DFT results

Within r²SCAN+rVV10, Y3BiTe (yttrium bismuth telluride) (space group Pnma) is found to have an EFG V_zz (Bi) of 23.2 ×10²¹ V/m², a Bi quadrupolar asymmetry parameter η_Q of 0.31, a magnitude of e²qQ/h at the Bi site of 237 MHz, a highest zero-field quadrupole resonance frequency of the Bi nuclei of 39.2 MHz, an EFG V_zz (Te) of 6.58 ×10²¹ V/m² and a Te quadrupolar asymmetry parameter η_Q of 0.42.
GeOSe (space group Cc) was studied in r²SCAN, where its EFG V_zz (Ge) equals -4.03 ×10²¹ V/m², its Ge quadrupolar asymmetry parameter η_Q equals 0.77, its magnitude of e²qQ/h at the Ge site equals 19.1 MHz, its highest zero-field quadrupole resonance frequency of the Ge nuclei equals 3.02 MHz, its EFG V_zz (O) equals 12.1 ×10²¹ V/m² and its O quadrupolar asymmetry parameter η_Q equals 0.53.
Ca3Pt8As (calcium platinum arsenide) (space group R3m) was studied in r²SCAN, where its EFG V_zz (As) equals -7.03 ×10²¹ V/m², its As quadrupolar asymmetry parameter η_Q equals 0.00, its magnitude of e²qQ/h at the As site equals 52.9 MHz and its highest zero-field quadrupole resonance frequency of the As nuclei equals 26.4 MHz.
Ru3RhAl4 (space group I4/mmm) was studied in r²SCAN, where its EFG V_zz (Rh) equals 1.05 ×10²¹ V/m², its Rh quadrupolar asymmetry parameter η_Q equals 0.00, its EFG V_zz (Al) equals -0.29 ×10²¹ V/m², its Al quadrupolar asymmetry parameter η_Q equals 0.96, its magnitude of e²qQ/h at the Al site equals 1.03 MHz and its highest zero-field quadrupole resonance frequency of the Al nuclei equals 0.274 MHz.
Within r²SCAN+U+rVV10, VBr3 (vanadium bromide) (space group P-1) is found to have an EFG V_zz (V) of -8.23 ×10²¹ V/m², a V quadrupolar asymmetry parameter η_Q of 0.05, a magnitude of e²qQ/h at the V site of 10.3 MHz and a highest zero-field quadrupole resonance frequency of the V nuclei of 2.22 MHz.
Within r²SCAN+rVV10, orthorhombic CsPbCl3 (space group Pnma) is found to have an EFG V_zz (Cs) of 2.84 ×10²¹ V/m², a Cs quadrupolar asymmetry parameter η_Q of 0.51, a magnitude of e²qQ/h at the Cs site of 0.236 MHz, a highest zero-field quadrupole resonance frequency of the Cs nuclei of 0.049 MHz, an EFG V_zz (Pb) of 1.25 ×10²¹ V/m² and a Pb quadrupolar asymmetry parameter η_Q of 0.45.
ordered TiSe0.5S1.5 (space group Pm) was studied in r²SCAN+rVV10, where its EFG V_zz (Se) equals -4.76 ×10²¹ V/m² and its Se quadrupolar asymmetry parameter η_Q equals 0.63.
Within r²SCAN, MgAl2S4 (magnesium aluminum sulfide) (space group I-4) is found to have an EFG V_zz (Mg) of 0.81 ×10²¹ V/m², a Mg quadrupolar asymmetry parameter η_Q of 0.00, a magnitude of e²qQ/h at the Mg site of 3.88 MHz, a highest zero-field quadrupole resonance frequency of the Mg nuclei of 1.16 MHz, an EFG V_zz (S) of -6.69 ×10²¹ V/m² and a S quadrupolar asymmetry parameter η_Q of 0.75.
Within r²SCAN, the Yb-Mg-Pd compound Yb4MgPd (space group F-43m) is found to have an EFG V_zz (Mg) of -0.08 ×10²¹ V/m², a Mg quadrupolar asymmetry parameter η_Q of 0.00, a magnitude of e²qQ/h at the Mg site of 0.372 MHz, a highest zero-field quadrupole resonance frequency of the Mg nuclei of 0.112 MHz, an EFG V_zz (Pd) of 6.60 ×10²¹ V/m² and a Pd quadrupolar asymmetry parameter η_Q of 0.00.
Within r²SCAN+rVV10, CmTlPo2 (space group R-3m) is found to have an EFG V_zz (Tl) of -2.47 ×10²¹ V/m², a Tl quadrupolar asymmetry parameter η_Q of 0.00, an EFG V_zz (Po) of 8.72 ×10²¹ V/m² and a Po quadrupolar asymmetry parameter η_Q of 0.01.
ZrPd4Zn2Ga (space group P4/mmm) was studied in r²SCAN, where its EFG V_zz (Zr) equals 4.60 ×10²¹ V/m², its Zr quadrupolar asymmetry parameter η_Q equals 0.00, its magnitude of e²qQ/h at the Zr site equals 19.6 MHz, its highest zero-field quadrupole resonance frequency of the Zr nuclei equals 5.87 MHz, its EFG V_zz (Pd) equals 6.49 ×10²¹ V/m² and its Pd quadrupolar asymmetry parameter η_Q equals 0.09.
Ac2GeI2 (space group P-3m1) was studied in r²SCAN+rVV10, where its EFG V_zz (Ac) equals 2.72 ×10²¹ V/m², its Ac quadrupolar asymmetry parameter η_Q equals 0.00, its EFG V_zz (Ge) equals 0.56 ×10²¹ V/m², its Ge quadrupolar asymmetry parameter η_Q equals 0.00, its magnitude of e²qQ/h at the Ge site equals 2.63 MHz and its highest zero-field quadrupole resonance frequency of the Ge nuclei equals 0.439 MHz.
Na5AgO4 (sodium silver oxide) (space group C2/m) was studied in r²SCAN, where its EFG V_zz (Ag) equals 3.66 ×10²¹ V/m², its Ag quadrupolar asymmetry parameter η_Q equals 0.13, its EFG V_zz (O) equals 13.7 ×10²¹ V/m², its O quadrupolar asymmetry parameter η_Q equals 0.30, its magnitude of e²qQ/h at the O site equals 8.49 MHz and its highest zero-field quadrupole resonance frequency of the O nuclei equals 2.50 MHz.
Within r²SCAN+rVV10, Ba5P3 (space group P63/mcm) is found to have an EFG V_zz (P) of 2.86 ×10²¹ V/m² and a P quadrupolar asymmetry parameter η_Q of 0.27.
PtCu4Zn4 (space group I4/mmm) was studied in r²SCAN, where its EFG V_zz (Cu) equals -2.52 ×10²¹ V/m², its Cu quadrupolar asymmetry parameter η_Q equals 0.61, its magnitude of e²qQ/h at the Cu site equals 13.4 MHz, its highest zero-field quadrupole resonance frequency of the Cu nuclei equals 7.10 MHz, its EFG V_zz (Zn) equals 1.42 ×10²¹ V/m² and its Zn quadrupolar asymmetry parameter η_Q equals 0.78.
Within r²SCAN+rVV10, C12H18O2S (space group P-1) is found to have an EFG V_zz (S) of -25.5 ×10²¹ V/m², a S quadrupolar asymmetry parameter η_Q of 0.59, a magnitude of e²qQ/h at the S site of 42.9 MHz and a highest zero-field quadrupole resonance frequency of the S nuclei of 22.6 MHz.